Simulation summary

r2SCAN run on NbWMo4 in Cmmm finished: DOS at the Fermi level (SOC included) = 0.46 per eV per atom